{"compound": "Cs2LaS2", "space_group": "R-3m", "system": "spin-orbit: if heavy", "method": "phonons alone in r2SCAN, at 300 K", "r2SCAN electron-phonon resistivity at 300 K, SOC-corrected where applicable [μΩ cm]": 46.80, "electron λ_mfp (300 K, r2SCAN, any SOC correction applied) [nm]": 15.0}